Calculated properties

According to r2SCAN meta-GGA, YAgF4 in Pnma has a volume of the conventional unit cell (Z = 4) of 312.7 Å³.

According to DFT (PBE), delta-MoN in P63mc, no. 186 has a cell volume V of 162.1 Å³ and a number of formula units Z of 8.

At the AM05 level, monoclinic Y2Sc2InN5 in C2, no. 5 shows a unit-cell volume (40 atoms) of 510.6 Å³ and a volume per atom of 12.76 Å³.

According to PET-MAD-S 1.6+D3(BJ) (machine-learned potential), hexagonal BaAlBO3F2 in P63/m, no. 176 has a unit-cell volume (16 atoms) of 190.5 Å³.

According to DFT (PBEsol), orthorhombic TaRh2 in Immm, no. 71 has a unit cell volume (Z = 2) of 88.82 Å³.

According to vdW-DF2, cubic MgLa3O in Pm-3m, no. 221 has a unit cell volume of 143.9 Å³ and a number of atoms in the cell of 5.

At the r2SCAN meta-GGA level, orthorhombic MnScGaS4 in Imma, no. 74 shows a volume of the conventional unit cell of 562.8 Å³ and a number of atoms in the cell of 28.

According to MACE-MPA-0 (machine-learned potential), tetragonal Fe3PtCo in P4mm, no. 99 has a unit cell volume (10 atoms) of 126.9 Å³.

At the r2SCAN meta-GGA level, SrSi2 in R-3m shows a unit cell volume (hexagonal axes, 9 atoms) of 224.8 Å³ and a volume per atom of 24.98 Å³.

According to DFT (PBEsol), RhB in P63/mmc has a cell volume V (4 atoms) of 39.84 Å³.

At the DFT-LDA level, trigonal ordered Sn0.25Ge0.75 in P3m1, no. 156 shows a unit cell volume of 199.4 Å³, a number of atoms in the cell of 8 and a volume per atom of 24.93 Å³.

According to r2SCAN meta-GGA, cubic ZrRhCoAl in F-43m, no. 216 (remark: not the ground state) has a unit cell volume (16 atoms) of 239.1 Å³.

According to HSE06+D3, BaSrCuGaO3Se in P4/nmm has a cell volume (Z = 2) of 245.1 Å³.

At the DFT (PBEsol) level, GeC in Iba2 shows a unit-cell volume of 182.9 Å³ and a number of atoms in the cell of 16.

At the SCAN+rVV10 level, Rb2NbMnF6 in Fm-3m shows a unit cell volume of 627.6 Å³ and a number of atoms in the cell of 40.

According to HSE06 hybrid DFT, TiNiSi2 in Pmn21 has a unit-cell volume (Z = 2) of 102.1 Å³.